First-principles data

| compound | space group | functional | remark | net magnetisation per formula unit [Bohr magnetons] |
|---|---|---|---|---|
| Sb₂TiScO₆ | No. 25 | DFT-PBEsol | another spin order may be lower | 0.59 |